Simulation summary

thallium neptunium sulfide (Tl5NpS4) (space group C2/m, monoclinic) by r²SCAN+rVV10 → magnetic moment on the neptunium atom 3.55 μ_B
calcium magnesium nitride (Ca7Mg2N6) (space group C2/m, monoclinic), T/K = 300 by r2SCAN → lattice thermal conductivity along the a axis within a single 100 nm grain 2.1 W m-1 K-1, intragranular κ_lat along the b axis (grain size 100 nm) 1.8 W m-1 K-1, lattice thermal conductivity along the c axis within a single 100 nm grain 2.0 W m-1 K-1